Computed values

formula & space group & method & result \\
\hline
NiSnNb$_{2}$O$_{8}$ & C2/m, no. 12 & GGA-PBE & cell volume (Z = 2) 336.8 Å³; volume per atom 14.03 Å³ \\
RaBaN$_{2}$H$_{2}$ & P4mm, no. 99 & r2SCAN meta-GGA & volume of the conventional unit cell 110.0 Å³; number of atoms in the cell 6 \\
AgNbBr$_{6}$ & R$\bar{3}$, no. 148 & r2SCAN+rVV10 & cell volume V (hexagonal axes, Z = 3) 672.7 Å³; volume per atom 28.03 Å³ \\
KLiSe & P4/nmm & r2SCAN meta-GGA & cell volume V (6 atoms) 146.0 Å³ \\